r²SCAN predicts that Ca6Cu3N5 (space group P4_2mc) has a calculated band gap of 1.13 eV.
r²SCAN predicts that La2Ag2Ga (space group C2/m) has a calculated band gap of 0.00 eV.
HSE06 predicts that BiPdIrO6 (space group P4_2nm) has a calculated band gap of 0.00 eV.
r²SCAN predicts that YMg6Zr (space group P-6m2) has a calculated band gap of 0.00 eV.